Calculated properties

HfZrMo2 (Fm-3m); r2SCAN meta-GGA; shear modulus: 26 GPa; Young's modulus (Y): 73 GPa
CsPuP2S7 (P21/c); r²SCAN+rVV10; shear modulus: 12.3 GPa; Young's modulus (Y): 31.5 GPa; Poisson's ratio (μ): 0.28; volumetric mass density: 3.86 g cm⁻³; incompressibility K: 23.0 GPa; universal anisotropy: 0.60
Ca12MgZn6 (Im-3); r2SCAN meta-GGA; shear modulus: 11.1 GPa; Young's modulus (Y): 29.0 GPa; Poisson's ratio (μ): 0.31; volumetric mass density: 2.50 g cm⁻³; incompressibility K: 25.3 GPa; universal anisotropy: 0.00
BaCrF5 (P212121); r2SCAN meta-GGA; shear modulus: 26 GPa; Young's modulus (Y): 67 GPa
Pd(AsF6)2 (P-1); r²SCAN+rVV10; shear modulus: 15.9 GPa; Young's modulus (Y): 40.0 GPa; Poisson's ratio (μ): 0.26; volumetric mass density: 4.38 g cm⁻³; incompressibility K: 27.5 GPa; universal anisotropy: 0.86
Ba4CaGd3Y4O15 (Pm); r2SCAN meta-GGA; shear modulus: 52 GPa; Young's modulus (Y): 135 GPa
Mg4Ni6Ge2O12(AsO4) (Cm); r2SCAN meta-GGA; shear modulus: 59 GPa; Young's modulus (Y): 160 GPa
BiRuO4 (Cmcm); r2SCAN meta-GGA; shear modulus: 56.9 GPa; Young's modulus (Y): 150 GPa; Poisson's ratio (μ): 0.32; volumetric mass density: 7.98 g cm⁻³; incompressibility K: 127 GPa; universal anisotropy: 2.8
Ba2ZnScSe5 (Cmc21); r²SCAN+rVV10; shear modulus: 16.9 GPa; Young's modulus (Y): 44.6 GPa; Poisson's ratio (μ): 0.32; volumetric mass density: 5.23 g cm⁻³; incompressibility K: 40.4 GPa; universal anisotropy: 1.1
ZnBiAs (P41212); r2SCAN meta-GGA; shear modulus: 23 GPa; Young's modulus (Y): 58 GPa
Mg2Zr5O12 (P-1); r²SCAN+rVV10; shear modulus: 78 GPa; Young's modulus (Y): 204 GPa
SrSi6N8 (Imm2); r2SCAN meta-GGA; shear modulus: 109 GPa; Young's modulus (Y): 268 GPa
LiAlSi3O8 (P-1); r2SCAN meta-GGA; shear modulus: 39 GPa; Young's modulus (Y): 100 GPa
Ni4SnAs3 (Imm2); r2SCAN meta-GGA; shear modulus: 56.4 GPa; Young's modulus (Y): 150 GPa; Poisson's ratio (μ): 0.33; volumetric mass density: 8.16 g cm⁻³; incompressibility K: 143 GPa; universal anisotropy: 0.30
V7Au (I4/mmm); r2SCAN meta-GGA; shear modulus: 70.1 GPa; Young's modulus (Y): 186 GPa; Poisson's ratio (μ): 0.32; volumetric mass density: 8.42 g cm⁻³; incompressibility K: 176 GPa; universal anisotropy: 0.11
Zr2Pt2SnGe (Pm); r2SCAN meta-GGA; shear modulus: 68.0 GPa; Young's modulus (Y): 177 GPa; Poisson's ratio (μ): 0.30; volumetric mass density: 10.3 g cm⁻³; incompressibility K: 151 GPa; universal anisotropy: 0.14
InGa3O6 (Cm); r2SCAN meta-GGA; shear modulus: 56 GPa; Young's modulus (Y): 141 GPa
InCrTeO6 (P-31c); r2SCAN meta-GGA; shear modulus: 88 GPa; Young's modulus (Y): 225 GPa
Rb3VO(CO3)(O2)2 (Cm); r2SCAN meta-GGA; shear modulus: 11.9 GPa; Young's modulus (Y): 31.3 GPa; Poisson's ratio (μ): 0.32; volumetric mass density: 3.45 g cm⁻³; incompressibility K: 28.3 GPa; universal anisotropy: 0.57
LaFe3Ge2 (P63/mmc); r2SCAN meta-GGA; shear modulus: 56.1 GPa; Young's modulus (Y): 142 GPa; Poisson's ratio (μ): 0.27; volumetric mass density: 7.24 g cm⁻³; incompressibility K: 101 GPa; universal anisotropy: 0.27
Sc7Ge2Te2 (Imm2); DFT (PBEsol); shear modulus: 42 GPa; Young's modulus (Y): 108 GPa
GdNi3 (R-3m); r2SCAN meta-GGA; shear modulus: 59 GPa; Young's modulus (Y): 154 GPa
Co17Al15 (P4/mmm); r2SCAN meta-GGA; shear modulus: 122 GPa; Young's modulus (Y): 299 GPa
RbSnBi (Pnma); r2SCAN meta-GGA; shear modulus: 5 GPa; Young's modulus (Y): 13 GPa